Computed values

compound & space group & theory & result \\
\hline
MgSO3·6H2O & R3 & r2SCAN+rVV10 & valence-band hole effective mass within the ab plane 22 m_e; m$_h$* (∥ c) 13 m_e \\
Tl$_3$CdNp$_2$O$_9$ & P-3m1, trigonal & r2SCAN & valence-band hole effective mass within the ab plane 1.6 m_e; m$_h$* (∥ c) 1.8 m_e \\
CmV(PO$_4$)$_2$ & C2, monoclinic & r2SCAN+U & effective mass of holes in the b direction 17 m_e \\
Cu3 F12 K2 Ru1 & C2 & r2SCAN & m$_h$* (∥ c) 15 m_e \\
BaBe2H6 & C2/c & r2SCAN & hole effective mass at 22° from the c* axis 0.85 m_e; effective mass of holes in the b direction 2.5 m_e; m$_h$* along [10−1] 2.9 m_e \\
C$_{14}$H$_{11}$Cl$_3$N$_4$O$_2$ & P-1, triclinic & r2SCAN+rVV10 & hole band mass in a direction inclined at 2° to [100] 3.8 m_e; hole effective mass at 18° from the c* axis 47 m_e \\
BaOs(PO$_4$)$_2$ & C2/m, monoclinic & r2SCAN & m$_h$* (∥ c) 4.7 m_e; effective mass of holes in the b direction 5.0 m_e; effective mass of holes normal to the (100) plane 22 m_e \\
ordered Na$_2$Se$_{0.5}$S$_{0.5}$ & I4$_1$/amd, tetragonal & r2SCAN+rVV10 & valence-band hole effective mass within the ab plane 3.3 m_e; m$_h$* (∥ c) 2.9 m_e \\
LuUO4 & R-3m & r2SCAN+U & valence-band hole effective mass within the ab plane 4.2 m_e \\
Ba2GeAsN & P21/m & r2SCAN+rVV10 & effective mass of holes in the b direction 0.54 m_e; out-of-plane hole effective mass (⊥ ab) 1.3 m_e; hole eff. mass (a direction) 2.5 m_e \\
CuC$_5$NH$_3$I$_4$ & P-1, triclinic & r2SCAN+rVV10 & hole band mass in a direction inclined at 11° to [100] 0.63 m_e; hole effective mass at 12 degrees from the crystallographic c direction 5.2 m_e \\
Ba$_2$BeNpS$_5$ & Cmc2$_1$, orthorhombic & r2SCAN+rVV10 & hole eff. mass (a direction) 3.3 m_e; effective mass of holes in the b direction 8.5 m_e; m$_h$* (∥ c) 27 m_e \\